{"formula": "Ni₄Zn", "sg": "No. 87", "xc": "r2SCAN", "interband imaginary permittivity ε″ at 0.5 eV": 68, "interband imaginary permittivity ε″ at 0.75 eV": 58, "interband imaginary permittivity ε″ at 1 eV": 46, "interband imaginary permittivity ε″ at 1.25 eV": 39, "interband imaginary permittivity ε″ at 1.5 eV": 27, "interband imaginary permittivity ε″ at 2 eV": 19}